DFT results

AgMoO2(PO4) [P21/c], interstitial O (O_{i}), in the growth that favours it most; r2SCAN with HSE06 band edges; defect formation energy of the 0 charge state for E_F at the valence band edge 2.05 eV; defect formation energy of the -2 charge state for E_F at the valence band edge 6.34 eV
gallium aluminum nitride (GaAl3N4) [P-43m], H interstitial (H_{i}), in the growth that favours it most; r2SCAN with HSE06 band edges; defect formation energy of the +1 charge state for E_F at the valence band edge -0.34 eV; defect formation energy of the 0 charge state for E_F at the valence band edge 3.62 eV; defect formation energy of the -1 charge state for E_F at the valence band edge 5.81 eV
silver zinc phosphate (AgZnPO4) [P21/c], interstitial O (O_{i}), in the growth that favours it most; r2SCAN with HSE06 band edges; defect formation energy of the +1 charge state for E_F at the valence band edge 2.12 eV; defect formation energy of the 0 charge state for E_F at the valence band edge 2.79 eV; defect formation energy of the -1 charge state for E_F at the valence band edge 4.61 eV; defect formation energy of the -2 charge state for E_F at the valence band edge 7.48 eV
gallium tin oxide (Ga4SnO7) [Pmn21], interstitial Ga (Ga_{i}), in the growth that favours it most; r2SCAN with HSE06 band edges (remark: further charges may be stable); defect formation energy of the +3 charge state for E_F at the valence band edge -4.08 eV; defect formation energy of the +2 charge state for E_F at the valence band edge -2.67 eV
1T-zirconium disulfide, Sc-on-Zr substitution (Sc_{Zr}), in the growth that favours it most; r2SCAN+rVV10 with HSE06 band edges; defect formation energy of the +1 charge state for E_F at the valence band edge 1.69 eV; defect formation energy of the 0 charge state for E_F at the valence band edge 1.37 eV; defect formation energy of the -1 charge state for E_F at the valence band edge 1.39 eV
yttrium tungsten oxide (Y6WO12) [R-3], Mg-on-Y substitution (Mg_{Y}), in the growth that favours it most; r2SCAN with HSE06 band edges (remark: further charges may be stable); defect formation energy of the +1 charge state for E_F at the valence band edge 0.80 eV; defect formation energy of the 0 charge state for E_F at the valence band edge 2.03 eV; defect formation energy of the -1 charge state for E_F at the valence band edge 3.11 eV
γ-GaSe [R3m], Br on Se's site, site 3a at 0 0 0.29, in the growth that favours it most; r2SCAN+rVV10 with HSE06 band edges; defect formation energy of the +1 charge state for E_F at the valence band edge 0.14 eV; defect formation energy of the 0 charge state for E_F at the valence band edge 1.35 eV; defect formation energy of the -1 charge state for E_F at the valence band edge 2.63 eV
mercury phosphide (HgP2) [P43212], S-on-P substitution (S_{P}), site 8b at 0.02 0.02 0.63, in the growth that favours it most; r2SCAN with HSE06 band edges; defect formation energy of the +1 charge state for E_F at the valence band edge -0.20 eV; defect formation energy of the 0 charge state for E_F at the valence band edge 1.29 eV; defect formation energy of the -1 charge state for E_F at the valence band edge 2.46 eV
C15H10CdO6 [P2/c], F-on-O substitution (F_{O}), site 2e at 0 0.51 0.25, in equilibrium with the phases into which the crystal would decompose; r2SCAN+rVV10 with HSE06 band edges (remark: further charges may be stable); defect formation energy of the +1 charge state for E_F at the valence band edge -0.65 eV
cadmium beryllium selenide (CdBe2Se3) [Fdd2], Cd on the Se site (Cd_{Se}), site 16b at 0.03 0.42 0.62, in the growth that favours it most; r2SCAN with HSE06 band edges; defect formation energy of the +2 charge state for E_F at the valence band edge -0.40 eV; defect formation energy of the +1 charge state for E_F at the valence band edge 1.25 eV; defect formation energy of the 0 charge state for E_F at the valence band edge 3.19 eV; defect formation energy of the -1 charge state for E_F at the valence band edge 5.82 eV; defect formation energy of the -2 charge state for E_F at the valence band edge 9.11 eV; defect formation energy of the -3 charge state for E_F at the valence band edge 12.63 eV
alpha-TiNBr [Pmmn], Fe on Ti's site, in equilibrium with the phases into which the crystal would decompose; r2SCAN+rVV10 with HSE06 band edges (remark: further charges may be stable); defect formation energy of the +1 charge state for E_F at the valence band edge 1.87 eV; defect formation energy of the 0 charge state for E_F at the valence band edge 2.17 eV; defect formation energy of the -1 charge state for E_F at the valence band edge 2.99 eV
Mg2InPN4 [Pmn21], Al-on-Mg substitution (Al_{Mg}), in equilibrium with the phases into which the crystal would decompose; r2SCAN with HSE06 band edges; defect formation energy of the +1 charge state for E_F at the valence band edge -2.02 eV; defect formation energy of the 0 charge state for E_F at the valence band edge 1.15 eV; defect formation energy of the -1 charge state for E_F at the valence band edge 5.07 eV
Ge2TeSe [R3m], interstitial Se (Se_{i}), in the growth that favours it most; r2SCAN+rVV10 with HSE06 band edges (remark: further charges may be stable); defect formation energy of the 0 charge state for E_F at the valence band edge 1.02 eV; defect formation energy of the -1 charge state for E_F at the valence band edge 1.03 eV; defect formation energy of the -2 charge state for E_F at the valence band edge 1.07 eV
scandium oxysulfide (Sc2O2S) [P63/mmc], vacant S site (Va_{S}), in the growth that favours it most; r2SCAN with HSE06 band edges (remark: further charges may be stable); defect formation energy of the +2 charge state for E_F at the valence band edge -2.59 eV; defect formation energy of the +1 charge state for E_F at the valence band edge -0.92 eV; defect formation energy of the 0 charge state for E_F at the valence band edge 1.33 eV
copper beryllium gallium selenide (CuBeGaSe3) [Cm], Mg-on-Ga substitution (Mg_{Ga}), in the growth that favours it most; r2SCAN with HSE06 band edges; defect formation energy of the 0 charge state for E_F at the valence band edge 0.57 eV; defect formation energy of the -1 charge state for E_F at the valence band edge 0.69 eV
corundum-type Mg4Ta2O9, interstitial Ta (Ta_{i}), in the growth that favours it most; r2SCAN with HSE06 band edges (remark: further charges may be stable); defect formation energy of the 0 charge state for E_F at the valence band edge 6.46 eV
Ca2PdO4 [Pbam], Pd on Ca's site, in equilibrium with the phases into which the crystal would decompose; r2SCAN with HSE06 band edges (remark: further charges may be stable); defect formation energy of the +2 charge state for E_F at the valence band edge -0.95 eV; defect formation energy of the +1 charge state for E_F at the valence band edge -0.65 eV; defect formation energy of the 0 charge state for E_F at the valence band edge 0.72 eV
BaZn3V2O8(OH)2 [R-3m], vacant vanadium site (Va_{V}), in the growth that favours it most; r2SCAN with HSE06 band edges (remark: By its imaginary polar vibration the perfect crystal would distort at 0 K, and these numbers are for the undistorted form); defect formation energy of the -5 charge state for E_F at the valence band edge 19.99 eV
strontium tin vanadium oxide (SrSnV2O8) [C2/c], Sn on the vanadium site (Sn_{V}), in the growth that favours it most; r2SCAN with HSE06 band edges; defect formation energy of the +2 charge state for E_F at the valence band edge 1.59 eV; defect formation energy of the 0 charge state for E_F at the valence band edge 3.71 eV; defect formation energy of the -1 charge state for E_F at the valence band edge 5.48 eV
BaAgSeF [P4/nmm], vacant Se site (Va_{Se}), in the growth that favours it most; r2SCAN with HSE06 band edges; defect formation energy of the +2 charge state for E_F at the valence band edge 0.41 eV; defect formation energy of the +1 charge state for E_F at the valence band edge 1.07 eV; defect formation energy of the 0 charge state for E_F at the valence band edge 1.75 eV; defect formation energy of the -1 charge state for E_F at the valence band edge 4.32 eV; defect formation energy of the -2 charge state for E_F at the valence band edge 6.85 eV
Cu2Ga2TeS3 [C2], S on the Te site (S_{Te}), in the growth that favours it most; r2SCAN with HSE06 band edges (remark: Its formation energy is below zero at every Fermi level, so either the crystal takes up this defect in bulk, or a competing phase that would limit it isn't listed); defect formation energy of the 0 charge state for E_F at the valence band edge -0.14 eV; defect formation energy of the -1 charge state for E_F at the valence band edge 2.16 eV; defect formation energy of the -2 charge state for E_F at the valence band edge 4.17 eV
In2TeSe4 [I4/m], interstitial In (In_{i}), in the growth that favours it most; r2SCAN+rVV10 with HSE06 band edges; defect formation energy of the +1 charge state for E_F at the valence band edge 0.58 eV; defect formation energy of the -1 charge state for E_F at the valence band edge 4.79 eV
strontium lanthanum gallate (SrLaGaO4) [I4mm], Zr-on-La substitution (Zr_{La}), in the growth that favours it most; r2SCAN with HSE06 band edges (remark: further charges may be stable); defect formation energy of the +1 charge state for E_F at the valence band edge -1.18 eV; defect formation energy of the 0 charge state for E_F at the valence band edge 3.04 eV; defect formation energy of the -1 charge state for E_F at the valence band edge 8.36 eV
calcium cadmium oxide (Ca9CdO10) [C2/m], interstitial O (O_{i}), in the growth that favours it most; r2SCAN with HSE06 band edges; defect formation energy of the +2 charge state for E_F at the valence band edge 2.06 eV; defect formation energy of the +1 charge state for E_F at the valence band edge 1.74 eV; defect formation energy of the 0 charge state for E_F at the valence band edge 2.42 eV; defect formation energy of the -1 charge state for E_F at the valence band edge 5.96 eV; defect formation energy of the -2 charge state for E_F at the valence band edge 9.07 eV